Simulation summary

| Crystal | Case | Theory | Remark | Result |
|---|---|---|---|---|
| Se substituting for Si at the type-B NiSi<sub>2</sub>(111)/Si(111) interface | impurity sheet density 1.95×10¹⁴ cm⁻² | DFT-HSE06 | an idealized interface; the same calculation in r2SCAN failed its lab check | energy on the substitutional site in the interior of Si relative to the main interface site 1.23 eV; energy at the substitutional site in the third Si atomic layer relative to the main interface site 0.82 eV; relative energy E<sub>rel</sub> at the silicon site in the 1st atomic plane of NiSi<sub>2</sub> (main interface site taken as zero) 0.00 eV; site energy when replacing silicon in the interior of NiSi<sub>2</sub>, with the main interface site taken as zero 1.31 eV |
| orthorhombic perovskite scandium orthoaluminate | point defect V<sub>O</sub>, Wyckoff position 8d at (0.19, 0.56, 0.69), chemical potential limit that minimizes the defect formation energy | r2SCAN with HSE06 band edges | - | E<sub>form</sub> (E<sub>F</sub> at midgap) 0.80 eV |